Calculated properties

Formula & Theory & Remark & Calculated bandgap with tail states [eV] \\
\hline
amorphous 71SiO$_2$·25.2Ta$_2$O$_5$·3.9Y$_2$O$_3$ & r2SCAN meta-GGA & a learned potential made the glass & 4.028 \\
amorphous 87SiO$_2$·13Al$_2$O$_3$ & r2SCAN meta-GGA & a learned potential made the glass & 4.928 \\